{"formula": "Pm-3m NdB6(111) on I41md NbAs(001)", "xc": "r²SCAN+rVV10", "shortest distance across [Å]": 2.18}
{"formula": "tetragonal calcium wolframate (CaWO4)", "sg": "No. 88", "case": "(101)-oriented surface, O termination above O, W and O", "xc": "DFT-r2SCAN", "outer atoms move out from slab middle (O) [Å]": -0.10}
{"formula": "Gd3Ni6Al2", "sg": "Im-3m", "xc": "DFT-r2SCAN", "magnetic moment [μB per atom]": 2.0}
{"formula": "tetragonal Ta2Co", "sg": "No. 140", "case": "+3% [110] uniaxial strain", "xc": "PET-OMAD-S (machine-learned potential)", "energy relative to the unstrained cell [meV/atom]": 5.717, "uniaxial stress, positive in tension [GPa]": 3.978}
{"formula": "Cr3BC", "sg": "Cmcm", "xc": "DFT-r2SCAN", "density [g/cm³]": 6.38, "energy above competing phases [meV/atom]": 54, "cohesive energy [eV/atom]": 4.97, "states at Fermi level [per eV per atom]": 0.50}
{"formula": "cubic Ti7TaC8", "sg": "No. 225", "case": "neutral Ti vacancy defect (Vac_Ti), 24d (0, 0.25, 0.25), Ti-rich chemical potentials", "xc": "DFT-r2SCAN", "formation energy [eV]": 6.8}
{"formula": "trigonal LaMgCu2Zn2", "sg": "No. 164", "xc": "DFT-r2SCAN", "states at the Fermi level per eV per atom of its element (La 5d)": 1.60, "states at the Fermi level per eV per atom of its element (La 4f)": 0.11, "states at the Fermi level per eV per atom of its element (Cu 3d)": 0.094, "states at the Fermi level per eV per atom of its element (Zn 3d)": 0.010}
{"formula": "monoclinic SrZnSb", "sg": "No. 12", "xc": "r²SCAN+rVV10", "mean Bader charge (Sr) [e]": 1.39, "mean Bader charge (Zn) [e]": -0.06, "mean Bader charge (Sb) [e]": -1.33}